DFT results

HSE gives RhSb (P63/mmc) (remark: without LO-TO splitting) a highest-frequency Γ mode without LO–TO splitting of 252 1/cm.
r²SCAN gives Ti3Zn3N (Fd-3m, no. 227) (remark: without LO-TO splitting) a highest-frequency Γ mode without LO–TO splitting of 546 1/cm.
r²SCAN predicts that Zn2GaO2N (Cmc2_1, no. 36) (remark: without LO-TO splitting) has a highest-frequency Γ mode without LO–TO splitting of 721 1/cm.
GGA-PBEsol gives Ga2Al3N5 (I4/mmm, no. 139) (remark: without LO-TO splitting) a highest-frequency Γ mode without LO–TO splitting of 763 1/cm.
r²SCAN gives hcp Cu (+1.5% equibiaxial strain in (0001)) (remark: without LO-TO splitting) a highest-frequency Γ mode without LO–TO splitting of 252 1/cm.
HSE06+D3(BJ) predicts that C24H12 (P2_1/c, no. 14) (remark: without LO-TO splitting) has a highest-frequency Γ mode without LO–TO splitting of 3226 1/cm.
r²SCAN predicts that YMgCuP2 (P3m1, no. 156) (remark: without LO-TO splitting) has a highest-frequency Γ mode without LO–TO splitting of 374 1/cm.
HSE gives Ca2La4Mn2ON (I4/mmm, no. 139) (remark: without LO-TO splitting) a highest-frequency Γ mode without LO–TO splitting of 337 1/cm.
rVV10 gives BiAsSe3 (R3m) (at 3 GPa) (remark: without LO-TO splitting) a highest-frequency Γ mode without LO–TO splitting of 208 1/cm.
PET-OMat-S (machine-learned potential) gives ZrRu6Si5 (Cmmm) (remark: without LO-TO splitting) a highest-frequency Γ mode without LO–TO splitting of 434 1/cm.
HSE12s predicts that Ag2CuAl3 (Cmmm) (remark: without LO-TO splitting) has a highest-frequency Γ mode without LO–TO splitting of 280 1/cm.
r2SCAN+U gives ZnNiFe4O8 (R3m, no. 160) (remark: without LO-TO splitting) a highest-frequency Γ mode without LO–TO splitting of 664 1/cm.
r²SCAN gives Ga4P3As (P-43m, no. 215) (remark: without LO-TO splitting) a highest-frequency Γ mode without LO–TO splitting of 359 1/cm.
HSE predicts that MgAg2SiS4 (I-42m, no. 121) (remark: without LO-TO splitting) has a highest-frequency Γ mode without LO–TO splitting of 515 1/cm.
PET-MAD-S 1.6 (machine-learned potential) gives Au3VSe4 (P-43m) (-0.75% biaxial strain in the (110) plane) (remark: without LO-TO splitting) a highest-frequency Γ mode without LO–TO splitting of 278 1/cm.
r²SCAN gives Bi2(SO4)3 (R-3, no. 148) (remark: has imaginary modes; without LO-TO splitting) a highest-frequency Γ mode without LO–TO splitting of 1216 1/cm.
GGA-PBEsol predicts that Hg2Zn4TeSSe4 (C2) (+2.4% shear strain between [100] and [010]) (remark: without LO-TO splitting) has a highest-frequency Γ mode without LO–TO splitting of 291 1/cm.
r2SCAN+D3(BJ) gives SrHe2TiF6 (Fm-3m) (remark: without LO-TO splitting) a highest-frequency Γ mode without LO–TO splitting of 646 1/cm.
PET-OMat-S (machine-learned potential) gives TiFe3Cd2 (P4/mmm, no. 123) (remark: without LO-TO splitting) a highest-frequency Γ mode without LO–TO splitting of 250 1/cm.